Simulation summary

r²SCAN run on HgSbF₆ (P4₂/mcm) finished: total spin moment = 0.00 μB per formula unit